First-principles data

r²SCAN predicts that Sr5MgAg2 (I4/mcm) has a permittivity at 633 nm (ε1) of -10 and a permittivity at 633 nm (ε2) of 6.8.